Computed values

| crystal | space group | method | result |
|---|---|---|---|
| monoclinic Hf1 Pb1 Se4 Tl2 | C2/c | r2SCAN | volume of the conventional unit cell (Z = 4) 917.1 Å³; volume per atom 28.66 Å³ |
| orthorhombic Ag2 Se3 Ti1 | Cmm2 | HSE06+D3 | volume of the conventional unit cell (12 atoms) 243.6 Å³ |
| monoclinic Br4 Mn1 O1 Ru1 | P2/m | r²SCAN+U+rVV10 | volume of the conventional unit cell 337.5 Å³; number of formula units Z 2 |
| rock-salt TiC | Fm-3m | MS2 | volume of the conventional unit cell 81.00 Å³; number of atoms in the cell 8 |